First-principles data

In4NAs3 (Pmm2) by GGA-PBEsol -> mean atomic volume 24.4 A^3/atom